Calculated properties

At the DFT-r2SCAN level, SrCoGe2O6 [C2/c] shows a largest atom-resolved magnetic moment of 2.59 μ_B, a net magnetization of 0.00 T and a lowest energy among non-FM spin configurations, referenced to FM of -5 meV per magnetic atom. At the DFT-PBEsol level, MgCoGa [Imma] (remark: the magnetic order is undecided) shows a largest atom-resolved magnetic moment of 0.94 μ_B, a net magnetization of 0.24 T, a modulus of the electron spin polarization P(E_F) of 52 % and a lowest energy among non-FM spin configurations, referenced to FM of 2 meV per magnetic atom. At the DFT-r2SCAN level, Tc2Co3Ga [Cmmm] shows a largest atom-resolved magnetic moment of 1.82 μ_B, a net magnetization of 1.13 T, a modulus of the electron spin polarization P(E_F) of 19 % and a lowest energy among non-FM spin configurations, referenced to FM of 28 meV per magnetic atom. At the DFT-r2SCAN level, MgCo3Zn2 [P6/mmm] (remark: the magnetic order is undecided) shows a largest atom-resolved magnetic moment of 2.00 μ_B, a net magnetization of 0.74 T, a modulus of the electron spin polarization P(E_F) of 46 % and a lowest energy among non-FM spin configurations, referenced to FM of 3 meV per magnetic atom. At the DFT-r2SCAN level, Al7CrW12O48 [P1] (remark: the magnetic order is undecided) shows a largest atom-resolved magnetic moment of 2.34 μ_B, a net magnetization of 0.03 T and a lowest energy among non-FM spin configurations, referenced to FM of 0.0 meV per magnetic atom. At the DFT-r2SCAN level, MnAu6Zn [C2/m] (remark: the magnetic order is undecided) shows a largest atom-resolved magnetic moment of 4.25 μ_B, a net magnetization of 0.00 T, a modulus of the electron spin polarization P(E_F) of 0.00 % and a lowest energy among non-FM spin configurations, referenced to FM of -2 meV per magnetic atom. According to DFT-r2SCAN, Sc2Fe3Ir [P63/mmc] has a largest atom-resolved magnetic moment of 2.70 μ_B, a net magnetization of 0.82 T, a modulus of the electron spin polarization P(E_F) of 10 % and a lowest energy among non-FM spin configurations, referenced to FM of 52 meV per magnetic atom. According to DFT-r2SCAN, Ac2Cu3 [Cmcm] (remark: the magnetic order is undecided) has a largest atom-resolved magnetic moment of 0.08 μ_B, a net magnetization of 0.02 T and a modulus of the electron spin polarization P(E_F) of 4 %. At the DFT-r2SCAN level, NdCo2Al [C2/m] (remark: 4f moments left out) shows a largest atom-resolved magnetic moment of 1.78 μ_B, a net magnetization of 0.00 T, a modulus of the electron spin polarization P(E_F) of 0.00 % and a lowest energy among non-FM spin configurations, referenced to FM of -17 meV per magnetic atom. According to r²SCAN+rVV10, ZrTaV2Se6 [P63] has a largest atom-resolved magnetic moment of 2.08 μ_B, a net magnetization of 0.00 T, a modulus of the electron spin polarization P(E_F) of 10 % and a lowest energy among non-FM spin configurations, referenced to FM of -45 meV per magnetic atom. At the r²SCAN+U level, Cr2GeO5 [P41] shows a largest atom-resolved magnetic moment of 2.34 μ_B, a net magnetization of 0.00 T and a lowest energy among non-FM spin configurations, referenced to FM of -54 meV per magnetic atom. According to DFT-r2SCAN, Sr7LaTa6V2O24 [R3] has a largest atom-resolved magnetic moment of 1.96 μ_B, a net magnetization of 0.00 T, a modulus of the electron spin polarization P(E_F) of 0.00 % and a lowest energy among non-FM spin configurations, referenced to FM of -42 meV per magnetic atom.